Computed values

According to HSE06, Zr2Ge in I4/mcm has a mean density of states in a window of roughly ±0.2 eV centred on EF of 0.403 states/eV per atom, a polycrystalline shear modulus in the Voigt-Reuss-Hill approximation of 97.48 GPa, a Hill-averaged Young's modulus of 234.0 GPa, a C11 of 249.2 GPa, a C12 of 70.66 GPa and a C13 of 68.70 GPa.
At the HSE06 level, K₂NbO₆Sn in No. 225 shows a mean density of states in a window of roughly ±0.2 eV centred on EF of 0.421 states/eV per atom.
According to HSE06, CuFe₄Hf₅ in No. 123 has a mean density of states in a window of roughly ±0.2 eV centred on EF of 0.266 states/eV per atom.
At the r2SCAN+SOC level, B2 CoGa (P = 10 GPa) shows a mean density of states in a window of roughly ±0.2 eV centred on EF of 0.569 states/eV per atom and a mean Fermi speed of 2.797 10⁵ m/s.
At the r2SCAN level, HgS in No. 194 shows a mean density of states in a window of roughly ±0.2 eV centred on EF of 0.198 states/eV per atom and a mean Fermi speed of 3.731 10⁵ m/s.
At the r2SCAN+SOC level, Y4SnN2S in P-6m2 shows a mean density of states in a window of roughly ±0.2 eV centred on EF of 0.302 states/eV per atom.
According to LDA (VWN), TaMoCN in R3m (on the lattice of TaNbCN) has a mean density of states in a window of roughly ±0.2 eV centred on EF of 0.382 states/eV per atom and a mean Fermi speed of 5.336 10⁵ m/s.
At the HISS level, Bi₂In₆Ni(101̄0) surface in No. 189 (20.6 Å thin film) (remark: doubtful) shows a mean density of states in a window of roughly ±0.2 eV centred on EF of 0.351 states/eV per atom.
At the MVS level, Co2C in Pnnm (+0.8% uniaxial strain along [001]) shows a mean density of states in a window of roughly ±0.2 eV centred on EF of 0.941 states/eV per atom.
At the PBEsol level, Cd₃FeIr₂ in No. 123 (remark: not the ground state) shows a mean density of states in a window of roughly ±0.2 eV centred on EF of 0.676 states/eV per atom, a DOS spin polarization near EF of -55.48 %, a polycrystalline shear modulus in the Voigt-Reuss-Hill approximation of 41.89 GPa, a Hill-averaged Young's modulus of 115.5 GPa, a C11 of 161.0 GPa and a C12 of 151.4 GPa.
According to PBEsol, BaSrAgZn in R3m has a mean density of states in a window of roughly ±0.2 eV centred on EF of 0.831 states/eV per atom, a polycrystalline shear modulus in the Voigt-Reuss-Hill approximation of 8.37 GPa, a Hill-averaged Young's modulus of 21.87 GPa, a C11 of 42.93 GPa, a C12 of 22.77 GPa and a C13 of 9.07 GPa.
At the LDA level, the (10-10) surface of Sr6ZnBi2 in P-62m (15.3 Å film) shows a mean density of states in a window of roughly ±0.2 eV centred on EF of 0.585 states/eV per atom.
At the LDA level, C₂HfTi₂ in No. 156 (P = 10 GPa) shows a mean density of states in a window of roughly ±0.2 eV centred on EF of 0.368 states/eV per atom.
According to HSE06, a slab model of the (010) surface of Mo₃Ti (parent-cubic {110} orientation, with a thickness of about 9 Å) has a mean density of states in a window of roughly ±0.2 eV centred on EF of 0.715 states/eV per atom.
At the r2SCAN level, Ba₂F₂O₂Pt in No. 139 (-3.6% biaxial strain parallel to (110), zero out-of-plane strain) shows a mean density of states in a window of roughly ±0.2 eV centred on EF of 0.249 states/eV per atom and a mean biaxial stress (tension positive) of -8.912 GPa.
According to r2SCAN+SOC, beta1-HV₂ has a mean density of states in a window of roughly ±0.2 eV centred on EF of 0.699 states/eV per atom and a mean Fermi speed of 3.558 10⁵ m/s.
According to TASK, AsPdRh in No. 129 has a mean density of states in a window of roughly ±0.2 eV centred on EF of 0.138 states/eV per atom.
According to SOGGA, the (100) surface of Y2ZnSn in P21/m (11.2 Å film) has a mean density of states in a window of roughly ±0.2 eV centred on EF of 1.147 states/eV per atom.
At the r2SCAN+rVV10 level, Al₂CuNi in No. 160 shows a mean density of states in a window of roughly ±0.2 eV centred on EF of 0.419 states/eV per atom and a mean Fermi speed of 5.461 10⁵ m/s.
At the HISS+SOC level, Ge₄Ta₂TiZr₃ in No. 38 shows a mean density of states in a window of roughly ±0.2 eV centred on EF of 0.313 states/eV per atom.
According to revTPSS, MgMoZr₂ in No. 123 has a mean density of states in a window of roughly ±0.2 eV centred on EF of 0.940 states/eV per atom and a mean Fermi speed of 3.298 10⁵ m/s.
At the r2SCAN level, C₃V₄ in No. 166 shows a mean density of states in a window of roughly ±0.2 eV centred on EF of 0.465 states/eV per atom, a polycrystalline shear modulus in the Voigt-Reuss-Hill approximation of 169.1 GPa, a Hill-averaged Young's modulus of 420.2 GPa, a C11 of 552.9 GPa, a C12 of 137.4 GPa and a C13 of 137.0 GPa.
At the WC level, Cr₂LuSi₂ in No. 139 shows a mean density of states in a window of roughly ±0.2 eV centred on EF of 0.441 states/eV per atom and a highest spin moment of any atom of 1.607 μ_B.
At the PBEsol level, AsCu₃Se₄ in No. 215 (-2% [001] uniaxial strain) shows a mean density of states in a window of roughly ±0.2 eV centred on EF of 0.414 states/eV per atom, an E_strain of 1.019 meV per atom and a longitudinal stress in uniaxial tension (+) or compression (−) of -0.752 GPa.